Calculations on tetragonal HfO2(100)/cubic Ho2O3(110) with r2SCAN+rVV10 yield a work of separation of 3.36 J m⁻², a shortest interatomic distance across the interface of 2.08 Å and a potential step due to the interface dipole of 1.23 eV.

With r2SCAN+rVV10, we obtain for rhombohedral K4U3ZrS8 (R-3m, no. 166) a Zr-site V_zz of -0.88 ×10²¹ V/m², an EFG asymmetry parameter η at the Zr site of 0.00, an abs(C_Q) for Zr of 3.73 MHz and a frequency of the uppermost Zr NQR line of 1.12 MHz.

Calculations on trigonal Sb3AlN3P (P3m1, no. 156) with r2SCAN yield a DOS within ~0.2 eV of E_F of 0.139 states/eV per atom.

Calculations on trigonal YScPt2Ga2 (P-3m1, no. 164) with r2SCAN yield an Y 4d orbital occupancy per atom of 1.9, an occupied Y 4d band centre relative to E_F of -2.68 eV, a Sc 3d orbital occupancy per atom of 1.8, an occupied Sc 3d band centre relative to E_F of -2.46 eV, a Pt 5d orbital occupancy per atom of 8.9 and an occupied Pt 5d band centre relative to E_F of -3.59 eV.